magnesium manganese fluoride (MgMn2F6) (P42/mnm) by r²SCAN+U and HSE06 -> highest LO frequency of the IR-active modes 546 1/cm
Ti3SiC2 on top of InP(100) by r²SCAN with HSE06 band edges (remark: this method failed a lab check: a barrier's change between two contacts on one III–V crystal; this method failed a lab check: a barrier's change between two nitrides or other such compounds on Si or Ge) -> n-type SBH 0.15 eV, p-type SBH 1.19 eV
rubidium manganese vanadium fluoride (Rb2MnVF6) (Fm-3m) by r²SCAN+U -> ΔHf -3.06 eV/atom
intermetallic TaNbAu4 (Cmmm) by r2SCAN -> elastic constant C11 227 GPa, elastic constant C12 150 GPa, elastic constant C13 150 GPa, elastic constant C22 229 GPa, elastic constant C23 150 GPa, elastic constant C33 227 GPa
lithium copper neptunium oxide (LiCuNpO4) (Imma) by r²SCAN+U -> Vzz(Li) 0.09 ×10²¹ V/m², asymmetry parameter of the electric field gradient at Li 0.84, magnitude of CQ(Li) 0.087 MHz, highest-frequency Li NQR line 0.049 MHz, Vzz(Cu) -8.41 ×10²¹ V/m², asymmetry parameter of the electric field gradient at Cu 0.06
calcium zirconium sulfide (CaZrS3) (Pnma), at 300 K by r2SCAN -> κ-weighted median phonon group velocity for transport along the most conductive direction 2.0 km s⁻¹, median τ of heat-carrying phonons along the κ_max direction 3.8 ps
MgVO2 (R-3m) by r²SCAN+U -> net magnetic moment μ 0.00 Bohr magnetons per atom
NbMoPt6 (P4/mmm), -1.5% biaxial strain in the (001) plane, other dimensions held by PBEsol -> N(E) within ~0.2 eV of EF 1.012 states/eV per atom, spin polarisation in the vicinity of the Fermi level 28.65 %, maximum local spin moment 1.345 μB, strain energy per atom 14.27 meV/atom, ⟨σ∥⟩ (tension positive) -10.00 GPa